DFT results

ZnO, zinc vacancy hopping, q = -2
functional: r2SCAN
remark: not checked against measurements
Em (second-shortest jump, 3.24 Å): 1.01 eV

HfO2 in P21/c, #14, V_Hf-mediated Ti_Hf diffusion, monoclinic, q = -4
functional: HSE06
Em along [0 0 1]: 2.40 eV
highest solute-jump saddle-point energy Esp: 2.40 eV

In7AlP8 in F-43m, Al migration by the interstitial mechanism, charge: 3, path: the easiest
functional: HSE06 on a learned potential's paths
migration energy barrier: 1.53 eV

Al2O3, Sb migration by the interstitial mechanism, corundum, charge -1
functional: r2SCAN
remark: In r2SCAN a form with the displaced host atom further from the guest, or the host further rearranged, lies up to 0.2 eV below the lowest compact form; this method missed its lab check
three-dimensional diffusion barrier: 1.07 eV